First-principles data

Crystal	Space group	Functional	Unit cell volume (hexagonal axes) [Å³]	Number of formula units Z
CdOsF6	R-3	SevenNet-0 (machine-learned potential)	368.8	3